* MgGa2Se2S2 (space group R-3m), nitrogen substitutional on sulfur (N_S): r2SCAN+rVV10 with HSE06 band edges (remark: further charges may be stable) zero-phonon line (ZPL) for electron capture at q = 0 1.66 eV, relaxation energy for electron capture in charge state 0 0.63 eV, ⟨ħω⟩ (e⁻ capture, initial q = 0) 35 meV, lower-bound Huang-Rhys factor for capture of an electron by the defect with charge 0 18.0, configuration-coordinate crossing-point barrier for electron capture by the 0 charge state 0.43 eV, peak emission energy E_em for electron capture at charge 0 (if radiative) 1.04 eV
* BaAl4O7 (space group Pnma), interstitial aluminum (Al_i): r2SCAN with HSE06 band edges (remark: further charges may be stable) 0–0 transition energy for hole capture starting from charge state +2 3.73 eV, Franck–Condon relaxation energy on hole trapping by the +2 charge state 2.26 eV, luminescence peak if a centre of charge +2 captures a hole radiatively 1.48 eV, emission FWHM at 300 K for hole capture in charge state +2 0.91 eV
* LiTbSe2 (space group R-3m), magnesium substitutional on terbium (Mg_Tb): r2SCAN with HSE06 band edges zero-phonon line (ZPL) for electron capture at q = 0 2.14 eV
* K2Ca6Si4O15 (space group P2/c), Ca vacancy, site 2e at 0 0.7 0.25: r2SCAN with HSE06 band edges (remark: further charges may be stable) zero-phonon line (ZPL) for electron capture at q = -1 4.77 eV, relaxation energy for electron capture in charge state -1 1.38 eV, ⟨ħω⟩ (e⁻ capture, initial q = -1) 69 meV, lower-bound Huang-Rhys factor for capture of an electron by the defect with charge -1 19.9, configuration-coordinate crossing-point barrier for electron capture by the -1 charge state 2.07 eV, peak emission energy E_em for electron capture at charge -1 (if radiative) 3.39 eV
* luzonite-type In0.25Ga0.75As, arsenic-on-indium antisite defect (As_In): r2SCAN+rVV10 with HSE06 band edges zero-phonon line (ZPL) for electron capture at q = +2 0.53 eV, relaxation energy for electron capture in charge state +2 0.17 eV, ⟨ħω⟩ (e⁻ capture, initial q = +2) 23 meV, lower-bound Huang-Rhys factor for capture of an electron by the defect with charge +2 7.2, configuration-coordinate crossing-point barrier for electron capture by the +2 charge state 0.20 eV, peak emission energy E_em for electron capture at charge +2 (if radiative) 0.37 eV
* Cs3B6H12Se4Br (space group P63mc), Br vacancy: r2SCAN with HSE06 band edges 0–0 transition energy for hole capture starting from charge state 0 4.18 eV, Franck–Condon relaxation energy on hole trapping by the 0 charge state 0.61 eV, mean energy of the phonons coupled to hole capture by a centre of charge 0 32 meV, classical energy barrier for hole capture by multiphonon emission at charge 0 5.24 eV, luminescence peak if a centre of charge 0 captures a hole radiatively 3.57 eV, emission FWHM at 300 K for hole capture in charge state 0 0.44 eV
* scheelite-type strontium chromate(VI), phosphorus substitutional on chromium (P_Cr): r2SCAN with HSE06 band edges (remark: further charges may be stable) zero-phonon line (ZPL) for electron capture at q = 0 1.90 eV, relaxation energy for electron capture in charge state 0 1.09 eV, ⟨ħω⟩ (e⁻ capture, initial q = 0) 65 meV, lower-bound Huang-Rhys factor for capture of an electron by the defect with charge 0 16.9, configuration-coordinate crossing-point barrier for electron capture by the 0 charge state 0.15 eV, peak emission energy E_em for electron capture at charge 0 (if radiative) 0.81 eV
* AgCuGa2O4 (space group P-6m2), gallium-on-copper antisite defect (Ga_Cu): r2SCAN with HSE06 band edges (remark: further charges may be stable) zero-phonon line (ZPL) for electron capture at q = +2 1.03 eV, relaxation energy for electron capture in charge state +2 0.29 eV, ⟨ħω⟩ (e⁻ capture, initial q = +2) 67 meV, lower-bound Huang-Rhys factor for capture of an electron by the defect with charge +2 4.3, configuration-coordinate crossing-point barrier for electron capture by the +2 charge state 0.47 eV, peak emission energy E_em for electron capture at charge +2 (if radiative) 0.74 eV
* BaIn2O4 (space group P2_1/m), nickel substitutional on indium (Ni_In), Wyck. 2e, frac. coords [0.84, 0.25, 0.89]: r2SCAN with HSE06 band edges 0–0 transition energy for hole capture starting from charge state -1 2.17 eV, Franck–Condon relaxation energy on hole trapping by the -1 charge state 0.99 eV, mean energy of the phonons coupled to hole capture by a centre of charge -1 45 meV, lower bound to the Huang-Rhys S factor for hole capture at a centre in charge state -1 22.2, classical energy barrier for hole capture by multiphonon emission at charge -1 0.36 eV, luminescence peak if a centre of charge -1 captures a hole radiatively 1.19 eV
* HfSnO4 (space group Cmmm), aluminum substitutional on tin (Al_Sn): r2SCAN with HSE06 band edges zero-phonon line (ZPL) for electron capture at q = 0 3.15 eV, relaxation energy for electron capture in charge state 0 1.27 eV, ⟨ħω⟩ (e⁻ capture, initial q = 0) 54 meV, lower-bound Huang-Rhys factor for capture of an electron by the defect with charge 0 23.8, configuration-coordinate crossing-point barrier for electron capture by the 0 charge state 0.69 eV, peak emission energy E_em for electron capture at charge 0 (if radiative) 1.87 eV
* Mg4TeSe2S (space group P-4m2), nitrogen substitutional on selenium (N_Se): r2SCAN+rVV10 with HSE06 band edges (remark: further charges may be stable) zero-phonon line (ZPL) for electron capture at q = 0 2.00 eV
* gallium orthoniobate (GaNbO4) (space group C2/m), interstitial gallium (Ga_i): r2SCAN with HSE06 band edges (remark: further charges may be stable) 0–0 transition energy for hole capture starting from charge state -1 4.40 eV, Franck–Condon relaxation energy on hole trapping by the -1 charge state 0.60 eV, mean energy of the phonons coupled to hole capture by a centre of charge -1 56 meV, lower bound to the Huang-Rhys S factor for hole capture at a centre in charge state -1 10.6, classical energy barrier for hole capture by multiphonon emission at charge -1 6.06 eV, luminescence peak if a centre of charge -1 captures a hole radiatively 3.81 eV
* marcasite-type osmium ditelluride, bromine substitutional on tellurium (Br_Te): r2SCAN with HSE06 band edges 0–0 transition energy for hole capture starting from charge state 0 0.66 eV, Franck–Condon relaxation energy on hole trapping by the 0 charge state 0.16 eV, mean energy of the phonons coupled to hole capture by a centre of charge 0 19 meV, lower bound to the Huang-Rhys S factor for hole capture at a centre in charge state 0 8.5, classical energy barrier for hole capture by multiphonon emission at charge 0 0.38 eV, luminescence peak if a centre of charge 0 captures a hole radiatively 0.50 eV
* aluminum orthotantalate (AlTaO4) (space group C2/m), missing aluminum atom (v_Al): r2SCAN with HSE06 band edges (remark: further charges may be stable) zero-phonon line (ZPL) for electron capture at q = -2 3.17 eV, relaxation energy for electron capture in charge state -2 1.32 eV, ⟨ħω⟩ (e⁻ capture, initial q = -2) 65 meV, lower-bound Huang-Rhys factor for capture of an electron by the defect with charge -2 20.2, configuration-coordinate crossing-point barrier for electron capture by the -2 charge state 0.65 eV, peak emission energy E_em for electron capture at charge -2 (if radiative) 1.85 eV
* CaMg2As2 (space group P-3m1), hydrogen interstitial defect (H_i): r2SCAN with HSE06 band edges 0–0 transition energy for hole capture starting from charge state 0 1.14 eV, Franck–Condon relaxation energy on hole trapping by the 0 charge state 0.90 eV, mean energy of the phonons coupled to hole capture by a centre of charge 0 63 meV, lower bound to the Huang-Rhys S factor for hole capture at a centre in charge state 0 14.3, classical energy barrier for hole capture by multiphonon emission at charge 0 0.02 eV
* ZnMoTeO6 (space group P2_12_12), nitrogen substitutional on oxygen (N_O), crystallographic site 4c, frac. coords. [0.24, 0.18, 0.21]: r2SCAN+rVV10 with HSE06 band edges (remark: further charges may be stable) zero-phonon line (ZPL) for electron capture at q = 0 2.80 eV, relaxation energy for electron capture in charge state 0 0.82 eV, ⟨ħω⟩ (e⁻ capture, initial q = 0) 59 meV, lower-bound Huang-Rhys factor for capture of an electron by the defect with charge 0 13.9, configuration-coordinate crossing-point barrier for electron capture by the 0 charge state 1.18 eV, peak emission energy E_em for electron capture at charge 0 (if radiative) 1.97 eV